{"compound": "CrTl", "space_group": "Fd-3m", "method": "HISS", "average DOS within approximately ±0.2 eV of the Fermi level [states/eV per atom]": 0.334, "maximum local spin moment [μB]": 4.509}
{"compound": "Ta2Nb2VN5", "space_group": "P-6m2", "method": "r2SCAN meta-GGA", "average DOS within approximately ±0.2 eV of the Fermi level [states/eV per atom]": 0.066}
{"compound": "ruthenium copper oxide (RuCuO4)", "system": "(010) slab, t_film ≈ 9 Å, surface ∥ parent {100}_tet", "method": "SCAN+rVV10", "average DOS within approximately ±0.2 eV of the Fermi level [states/eV per atom]": 0.522}
{"compound": "LaRhSiN", "space_group": "P4/nmm", "method": "r2SCAN meta-GGA", "average DOS within approximately ±0.2 eV of the Fermi level [states/eV per atom]": 0.329}
{"compound": "La-Ir-Al compound LaIrAl2", "space_group": "R3m", "system": "(11-20) slab, thickness t = 8.7 Å", "method": "vdW-DF", "average DOS within approximately ±0.2 eV of the Fermi level [states/eV per atom]": 0.560}
{"compound": "manganese cobalt germanide (MnCo2Ge)", "space_group": "Fm-3m", "system": "-0.8% (001) biaxial strain", "method": "r2SCAN meta-GGA", "average DOS within approximately ±0.2 eV of the Fermi level [states/eV per atom]": 0.316, "mean Fermi speed [10⁵ m/s]": 5.401, "spin polarization near E_F [%]": 79.43, "maximum local spin moment [μB]": 3.243, "strain energy per atom [meV atom⁻¹]": 1.431, "mean in-plane normal stress in the tension-positive convention [GPa]": -2.384, "measured": "unstrained MnCo2Ge (L21, Fm-3m): ordered moment 3.6 μB (for Mn)"}
{"compound": "Rh-Sn compound RhSn2", "space_group": "I4/mcm", "method": "HSE06 hybrid DFT", "average DOS within approximately ±0.2 eV of the Fermi level [states/eV per atom]": 0.238}
{"compound": "lutetium scandium nitride (LuSc3N4)", "space_group": "P4/mmm", "method": "DFT-LDA", "average DOS within approximately ±0.2 eV of the Fermi level [states/eV per atom]": 0.044}
{"compound": "Y-Rh-Pt compound YRhPt", "space_group": "Imma", "method": "DFT-LDA", "average DOS within approximately ±0.2 eV of the Fermi level [states/eV per atom]": 0.832}
{"compound": "ordered Ta0.25Nb0.75As0.25P0.75", "space_group": "Cm", "method": "r2SCAN meta-GGA", "average DOS within approximately ±0.2 eV of the Fermi level [states/eV per atom]": 0.122}
{"compound": "Ni-Cd compound NiCd3", "space_group": "Pm-3m", "system": "(111) slab, thickness t = 7.1 Å", "method": "DFT (PBEsol)", "remark": "doubtful", "average DOS within approximately ±0.2 eV of the Fermi level [states/eV per atom]": 0.667}
{"compound": "calcium manganese rhodium phosphide (CaMnRhP2)", "space_group": "I-4m2", "system": "(100) slab, thickness t = 3.9 Å", "method": "PBEsol+SOC", "average DOS within approximately ±0.2 eV of the Fermi level [states/eV per atom]": 0.611, "maximum local spin moment [μB]": 3.293, "largest magnitude of the atomic orbital moment μ_L [μB]": 0.023}